Calculated properties

Q: What does DFT-HSE06 give for CsRbCa2As2 (P4mm)?
A: The unit cell volume (6 atoms) is 218.4 Å³ and the volume per atom is 36.39 Å³.

Q: What does r²SCANh give for CaAuBi (F-43m)?
A: The unit cell volume (Z = 4) is 327.4 Å³ and the volume per atom is 27.28 Å³.

Task: estimate the CAM-B3LYP+SOC result for AgCuCdSiTe4 (I-4).
Answer: volume of the conventional unit cell (16 atoms) 485.4 Å³

Task: estimate the DFT-PBE result for Sm2Mn17C3 (R-3m).
Answer: unit cell volume (hexagonal axes, 66 atoms) 805.2 Å³ and volume per atom 12.20 Å³